r2SCAN meta-GGA gives Cs₂CaH₄ in I4/mmm (absolute temperature 300 K) a median mean free path Λ of thermal energy carriers of 40 nm, a median group velocity v_g of the heat carriers of 1.8 km/s and a median relaxation time of heat-carrying phonons of 24 ps.
r2SCAN+rVV10 gives KNaSnS3 in Cmcm a number of 3p electrons per potassium atom in filled states of 6.0, a K 3p-band center vs. VBM (occupied states) of -13.25 eV, a number of 5s electrons per tin atom in filled states of 1.2, a Sn 5s-band center vs. VBM (occupied states) of -8.25 eV, a number of 5p electrons per tin atom in filled states of 2.1 and a number of 3p electrons per sulfur atom in filled states of 4.9.
GGA-PBEsol predicts that Ti₂SbP in P6₃/mmc (constrained to the Zr₂SbP lattice) (remark: doubtful) has a phonon contribution to the basal-plane electrical resistivity at 300 K of 59.08 μΩ·cm, a c-axis resistivity due to electron-phonon scattering at 300 K of 49.51 μΩ·cm, an electron-phonon coupling parameter of 0.162 and an electron MFP at 300 K of 7.536 nm.
r2SCAN meta-GGA predicts that RbYS₂ in P6₃/mmc (+2.25% equibiaxial strain in (10-10), other strain components zero) has a lowest zone-center optical phonon frequency (negative if imaginary) of 41.28 cm⁻¹.
r2SCAN meta-GGA predicts that B20 PtAl (+2.25% shear deformation between [110] and [001]) has a lowest zone-center optical phonon frequency (negative if imaginary) of 97.88 cm⁻¹.
r2SCAN meta-GGA gives HfPd4Au5 in P-1 a number of 5d electrons per hafnium atom in filled states of 2.7, a centroid of the occupied Hf 5d PDOS (E_F = 0) of -3.65 eV, a number of 4d electrons per palladium atom in filled states of 9.4, a centroid of the occupied Pd 4d PDOS (E_F = 0) of -2.72 eV, a number of 5d electrons per gold atom in filled states of 9.7 and a centroid of the occupied Au 5d PDOS (E_F = 0) of -4.57 eV.
r2SCAN meta-GGA predicts that CuTi4S8 in F-43m has a Drude plasma energy of 2.1 eV, a r.m.s. band velocity at the Fermi level of 0.27 ×10⁶ m/s, a DOS at E_F summed over both spin channels of 0.44 per eV per atom, a λ_e-ph of 0.50, an electron–phonon transport coupling constant λ_tr of 0.53 and a phonon energy ħω where cumulative λ_tr(ω) reaches λ_tr/2 of 24 meV.
r2SCAN with spin–orbit coupling predicts that holes in ScAl7N8 in Cm has a peak thermoelectric power factor per relaxation time at 300 K of 17 ×10¹⁰ W/(m K² s), a peak thermoelectric power factor per relaxation time at 600 K of 19 ×10¹⁰ W/(m K² s) and a peak thermoelectric power factor per relaxation time at 900 K of 20 ×10¹⁰ W/(m K² s).
r2SCAN meta-GGA gives Y₂Ni₄As₃P in P-4m2 a C_abs/V of a small sphere in water (400–700 nm) of 16 μm²/μm³ and a C_abs/V of a small sphere in water (700–1350 nm) of 6.7 μm²/μm³.
r2SCAN meta-GGA gives Na₂Ba₆Ru₂V₂O₁₇ in P6₃/mmc a B/G ratio of 1.98, a longitudinal speed of sound of 4.94 km/s, a shear-wave speed c_s of 2.71 km/s, a mean acoustic wave velocity of 3.02 km/s, a Debye temperature (Θ_D) of 364 K and an amorphous limit of the lattice thermal conductivity of 0.94 W/m-K.
r2SCAN+rVV10 predicts that R3m MoS2(0001) on P4mm PbTiO3(100) has a work of separation of 0.52 J/m^2, a shortest nearest-neighbor distance across the interface of 2.83 Å and an interfacial dipole of -0.24 eV.
r2SCAN meta-GGA gives Sc2Ti2Sb2N in I4/mmm a bare plasma frequency ω_pl of 2.42 eV, a Fermi velocity v_F (rms) of 2.92 ×10⁵ m/s, a bulk resistivity × electron mean free path of 26.9 ×10⁻¹⁶ Ω m², a lowest free-carrier plasma energy of 1.81 eV, a largest principal plasma frequency of 2.67 eV and a best-axis ρλ of 22.6 ×10⁻¹⁶ Ω m².